First-principles data

Q: What does MACE-MPA-0 (machine-learned potential) give for Ru4PbSi3 (R3, no. 146)?
A: The unit cell volume (hexagonal axes, 24 atoms) is 360.0 Å³ and the volume per atom is 15.00 Å³.

Task: estimate the PBEsol result for HfTiN2 (C2/m).
Answer: unit cell volume (24 atoms) 250.4 Å³

Q: What does r²SCAN give for Cu2O (Pn-3m)?
A: The cell volume is 77.14 Å³ and the number of atoms in the cell is 6.

Task: estimate the r2SCAN+rVV10 result for ZnAl2As2Se (Cmc21, no. 36).
Answer: cell volume V 543.1 Å³ and number of formula units Z 4

Q: What does r2SCAN+rVV10 give for HgAuBr3 (Cc, no. 9)?
A: The volume of the unit cell is 595.8 Å³ and the number of formula units Z is 4.

Task: estimate the LDA result for Cd2Pb2STe3 (P3m1, no. 156).
Answer: unit cell volume 284.6 Å³ and number of atoms in the cell 8

Task: estimate the r²SCAN result for Rb2NaAlH6 (Fm-3m, no. 225).
Answer: cell volume V 566.4 Å³ and number of formula units Z 4

Q: What does r²SCAN give for Ag12AuV11F72 (P2/m, no. 10)?
A: The unit cell volume (96 atoms) is 1423 Å³.

Q: What does PET-MAD-S 1.6 (machine-learned potential) give for MgHg3S4 (P-4m2, no. 115)?
A: The unit-cell volume is 201.8 Å³ and the number of formula units Z is 1.

Q: What does rSCAN give for YV2Ge2 (I4/mmm, no. 139)?
A: The unit cell volume is 172.8 Å³ and the number of formula units Z is 2.

Task: estimate the HSE06 result for Ag2In4Ni2BiSb3 (C2, no. 5).
Answer: unit cell volume (Z = 2) 525.6 Å³

Task: estimate the PBEsol result for Cd2SeTe (Pmm2).
Answer: cell volume 372.4 Å³ and number of formula units Z 3

Task: estimate the r2SCAN+rVV10 result for Mg2LaYNi4Ga4 (C2/m, no. 12).
Answer: unit cell volume (24 atoms) 411.2 Å³

Task: estimate the optPBE-vdW result for BaMgBi2O5 (Immm, no. 71).
Answer: unit-cell volume (Z = 2) 276.4 Å³

Task: estimate the r2SCAN+SOC result for AlB2-type ScB2.
Answer: cell volume V (3 atoms) 30.15 Å³

Q: What does PET-OMat-S (machine-learned potential) give for Ta2W3Mo2 (R-3m, no. 166)?
A: The unit-cell volume (hexagonal axes, 21 atoms) is 347.2 Å³.

Q: What does rev-vdW-DF2 give for HfSTe (P3m1, no. 156)?
A: The cell volume V (9 atoms) is 237.4 Å³.

Task: estimate the r²SCAN result for MnCo3 (P63/mmc, no. 194).
Answer: volume of the conventional unit cell (8 atoms) 92.24 Å³

Task: estimate the r2SCAN0 result for LiSrF3 (R-3c, no. 167).
Answer: unit-cell volume (hexagonal axes, 30 atoms) 333.9 Å³

Task: estimate the vdW-DF2 result for K2ZnSn2Se6 (P4/ncc, no. 130).
Answer: cell volume V (Z = 4) 1470 Å³

Q: What does PBEsol give for Fe4Co4SiGe3 (P-1, no. 2)?
A: The conventional cell volume is 269.2 Å³ and the number of formula units Z is 2.

Q: What does PET-MAD-S 1.6 (machine-learned potential) give for PtAg2 (P2/m, no. 10)?
A: The cell volume V (Z = 4) is 199.6 Å³ and the volume per atom is 16.64 Å³.

Q: What does r²SCAN give for Rb2Ca(TeO3)2 (R-3m, no. 166)?
A: The unit cell volume (hexagonal axes) is 640.5 Å³ and the number of atoms in the cell is 33.

Q: What does r2SCAN+D3(BJ) give for Ag12Ga3Sn (P4/mmm, no. 123)?
A: The unit cell volume (Z = 1) is 272.1 Å³.

Q: What does PET-OMAD-S (machine-learned potential) give for Rh4Pt5 (I4/mmm, no. 139)?
A: The volume of the unit cell (Z = 2) is 257.1 Å³ and the volume per atom is 14.29 Å³.

Task: estimate the PBEsol result for CuNiO2 (C2/m, no. 12).
Answer: cell volume V (8 atoms) 74.29 Å³ and volume per atom 9.286 Å³

Task: estimate the r²SCAN result for CsRbNb2O6 (R3m, no. 160).
Answer: volume of the conventional unit cell (hexagonal axes) 435.9 Å³ and number of atoms in the cell 30

Q: What does PBE give for NaBiSn2O6 (C2/m, no. 12)?
A: The cell volume is 342.0 Å³ and the number of atoms in the cell is 20.

Q: What does PBEsol give for LiGa3 (Pm-3m)?
A: The unit-cell volume (Z = 1) is 63.67 Å³ and the volume per atom is 15.92 Å³.

Q: What does PBE give for Zr5SnBi2 (C2/m)?
A: The unit cell volume (32 atoms) is 755.5 Å³.

Q: What does r²SCAN give for VRuCoAg (Pmmm) (remark: doubtful)?
A: The unit cell volume (Z = 1) is 55.34 Å³.

Q: What does LDA give for In2Al2As3Sb (Pmm2, no. 25)?
A: The unit cell volume is 210.2 Å³ and the number of formula units Z is 1.